{"formula": "intermetallic ScCuPb", "sg": "F-43m", "xc": "DFT (r2SCAN)", "unit cell volume [Å³]": 249.9, "number of atoms in the cell": 12}
{"formula": "ordered Mg0.75Zn0.25O", "sg": "Imma", "xc": "rigid-ion Morse (force field)", "unit cell volume (32 atoms) [Å³]": 301.1}
{"formula": "magnesium zinc oxide (Mg4ZnO5)", "sg": "C2/m", "xc": "DFT (r2SCAN)", "unit cell volume [Å³]": 187.6, "number of formula units Z": 2}
{"formula": "intermetallic AgCu2Al4", "sg": "I4/mmm", "xc": "MS1", "unit cell volume (Z = 2) [Å³]": 215.3, "volume per atom [Å³]": 15.38}